1. Pb3P4 (P-43m): r2SCAN unit cell volume 193.3 Å³, number of atoms in the cell 7
2. In2SnSe5 (P1): LDA unit cell volume 244.4 Å³, number of atoms in the cell 8